Simulation summary

Li2La2Si3 [Cmcm]
functional: r2SCAN
bulk elastic modulus: 66 GPa

ZnTiAs2O6 [Cm]
functional: r2SCAN
ωLO,max: 813 1/cm

ordered KNa0.5Li0.5S [P-4m2]
functional: PBEsol
formation energy: -1.2 eV per atom

cubic TiCaO3
functional: HSE06
theoretical smallest direct gap: 3.91 eV
observed: TiCaO3 (orthorhombic perovskite, Pnma): smallest direct gap = 3.5 eV (Gamma-Gamma, approximate)

Rb2Ac2ZrS6 [C2/m]
functional: r²SCAN+rVV10
E above hull: 75 meV atom⁻¹
cohesive energy of the solid: 5.11 eV per atom
ρ_calc: 4.27 g/cm³
DFT+SOC formation energy: -2.042 eV per atom

AlFeCo7Ta3 [P3m1]
functional: SevenNet-0 (machine-learned potential)
remark: without LO-TO splitting
top zone-centre optical mode: 313 1/cm

Mg2CdZnO4 [I-42m], Al on Mg's site, in the growth that favours it most
functional: r²SCAN with HSE06 band edges
remark: further charges may be stable
ΔHf (EF = E_VBM + Eg/2): -1.02 eV

Ge3AsTe6 [P21/m]
functional: r²SCAN+D4
layer exfoliation energy: 22.2 meV/Å^2
exfoliation energy without dispersion correction: 8.1 meV/Å^2

InCu3SrTe4 [Ama2]
functional: SevenNet-l3i5 (machine-learned potential)
average volume per atom: 28 A^3/atom

TaAlO4 [Pbcn], thulium on the tantalum site
functional: r²SCAN with HSE06 band edges
remark: further charges may be stable
300 K emission peak width (FWHM) for capture of a CBM electron by the -1 charge state: 0.71 eV

ordered ZnTe0.8S0.2 [Imm2], conduction electrons
functional: r²SCAN+SOC
Seebeck coefficient at 600 K and a carrier concentration of 1e+18 cm⁻³: -343 μV/K
Seebeck coefficient at 600 K and a carrier concentration of 1e+19 cm⁻³: -163 μV/K
Seebeck coefficient at 600 K and a carrier concentration of 1e+20 cm⁻³: -71 μV/K

InBa2SbAs [P21/m]
functional: r²SCAN+rVV10
partial DOS of As 4p states at EF per eV and As atom: 0.33

ZnLi2GeO4 [Pc]
functional: r2SCAN
Fröhlich coupling constant α for electrons: 1.51
e⁻ polaron binding energy: 121 meV
m*_pol (electron): 0.57 m_0
average longitudinal optical (LO) phonon energy: 78 meV

RhNi4La2Ge3 [P-4m2]
functional: r2SCAN
interband contribution to ε2 at 0.5 eV: 70
interband contribution to ε2 at 0.75 eV: 34
interband contribution to ε2 at 1 eV: 26
interband contribution to ε2 at 1.25 eV: 23
interband contribution to ε2 at 1.5 eV: 23
interband contribution to ε2 at 2 eV: 15

Ga2AgSr3 [Cmmm]
functional: r2SCAN
formation energy: -0.3 eV per atom

Sr3Ag7Ge4 [C2/m]
functional: r2SCAN
theoretical bandgap energy: 0.0 eV

Ba5As2PO [Cmc21]
functional: r²SCAN+rVV10 shifted to the HSE06 gap
theoretical blueshift of the absorption onset from the bandgap: 0.15 eV
direct absorption edge (α = 10 μm⁻¹): 1.00 eV
direct contribution to the absorption coefficient at 589 nm: 12 per μm
ideal solar conversion efficiency of a 0.5 micron thick PV cell without phonon-assisted absorption: 19.8 %

Ba2HBr2F [P-4m2], at 300 K
functional: r²SCAN+rVV10
lattice thermal conductivity κL in the a direction: 3.7 W/m·K
b-direction phonon thermal conductivity kph: 3.7 W/m·K
κph ∥ c: 2.5 W/m·K

AlCuO2 [Cmcm]
functional: PBEsol
electron band mass: 0.68 m_0

Al4GeO8 [C2/m]
functional: r2SCAN
formation energy: -3.0 eV per atom

La3ONSe2 [C2/m], holes
functional: r²SCAN+SOC
maximum PF/τ at 300 K: 7.7 ×10¹⁰ W/(m K² s)
maximum PF/τ at 600 K: 11 ×10¹⁰ W/(m K² s)
maximum PF/τ at 900 K: 14 ×10¹⁰ W/(m K² s)

Sr2Sn3Ge [Imm2]
functional: r2SCAN
partial DOS of Sr 4d states at EF per eV and Sr atom: 0.27
partial DOS of Sn 5s states at EF per eV and Sn atom: 0.067
partial DOS of Sn 5p states at EF per eV and Sn atom: 0.30
partial DOS of Ge 4s states at EF per eV and Ge atom: 0.089
partial DOS of Ge 4p states at EF per eV and Ge atom: 0.28

NaCaBiBr6 [P-31c]
functional: HSE06
theoretical bandgap energy: 4.5 eV

Be2CuAlTe4 [I-42m]
functional: r2SCAN
lowest Γ-point phonon frequency excluding acoustic modes (imaginary reported as negative): 79.72 1/cm
one-third of the trace of the high-frequency dielectric tensor: 7.648
zero-frequency electronic refractive index (directional average): 2.765
extraordinary minus ordinary refractive index: 0.006